| crystal | space group | case | theory | remark | result |
|---|---|---|---|---|---|
| VZn3(100) surface | P4/mmm | outermost layer 2 Zn, subsurface VZn and, on the other side, outermost layer VZn, subsurface 2 Zn | r²SCAN | - | avg. surface energy γs 1.68 J/m^2; mean direction-averaged surface stress (tensile positive) 0.0 N/m |
| amorphous Ta50Ti50 oxide | - | - | r2SCAN+rVV10 | a learned potential made the glass | harmonic phonon specific heat at 500 K 0.472 J/g·K; harmonic phonon specific heat at 600 K 0.490 J/g·K |
| In5AlP2As4 | P4mm | - | r²SCAN | - | DOS within ~0.4 eV of EF 0.421 states/eV per atom |
| Sr14Nb6O29(11-2) surface | P1 | - | r2SCAN+rVV10 | perhaps lowered by a distortion | γ_surf 1.01 J/m^2 |
| Ba2MgPd4Sb3 | P-4m2 | - | r²SCAN | - | volumetric mass density 7.53 g/cm^3 |
| V4ZnC2As | P-6m2 | - | r²SCAN | - | average Bader charge of V 1.27 e; average Bader charge of Zn -0.55 e; average Bader charge of C -1.81 e; average Bader charge of As -0.93 e |
| ZnGa2O4 (110) [Fd-3m]/TiNiSn (110) [F-43m] interface | - | - | r2SCAN+rVV10 | - | work of separation 2.50 J/m^2; minimum interfacial distance 1.82 Å; interface dipole potential 0.84 eV |
| LaRh6In5(010) surface | Cmmm | 20.4 Å slab | HISS | - | vacuum work function 4.57 eV |
| BaSrRhGe | R3m | (11-20) surface, 4.3 Å film | r²SCAN | doubtful | DOS within ~0.2 eV of EF 0.790 states/eV per atom |
| Y2Mg3 | P4/mmm | - | r²SCAN | - | ΔEf -0.09 eV per atom |
| Sr2IrGe | Amm2 | - | HSE | - | calculated VBM–CBM gap 0.00 eV |
| MnFe5(111) surface | F-43m | - | r²SCAN | - | γ_surf 2.44 J/m^2 |